DFT results

We ran r²SCAN on LaAg8Al4 (space group I4/mmm) and found that its energy above the hull (EAH) is 0.0 meV atom⁻¹, its cohesive energy of the solid is 3.39 eV per atom, its density of states at the Fermi energy is 0.36 per eV per atom, its bare Sommerfeld coefficient is 10.9 mJ/(mol K²) and its crystallographic density D$_x$ is 7.83 g/cm³.

When Hf1 Pd1 Zr1 (space group P4/mmm) is calculated with r²SCAN, the energy above the hull (EAH) is 0.0 meV atom⁻¹, the cohesive energy of the solid is 5.89 eV per atom, the density of states at the Fermi energy is 0.57 per eV per atom, the bare Sommerfeld coefficient is 4.02 mJ/(mol K²), the crystallographic density D$_x$ is 10.6 g/cm³ and the formation energy per atom including spin-orbit coupling is -0.505 eV per atom.

We ran r²SCAN on C3 Mo2 P3 Ti4 (space group C2/c) and found that its energy above the hull (EAH) is 14 meV atom⁻¹, its cohesive energy of the solid is 6.18 eV per atom, its density of states at the Fermi energy is 0.34 per eV per atom, its bare Sommerfeld coefficient is 9.5 mJ/(mol K²) and its crystallographic density D$_x$ is 5.68 g/cm³.

When Mg1 P1 Rh2 (space group Pnma) is calculated with r²SCAN, the energy above the hull (EAH) is 0.0 meV atom⁻¹, the cohesive energy of the solid is 4.78 eV per atom, the density of states at the Fermi energy is 0.37 per eV per atom, the bare Sommerfeld coefficient is 3.48 mJ/(mol K²) and the crystallographic density D$_x$ is 7.59 g/cm³.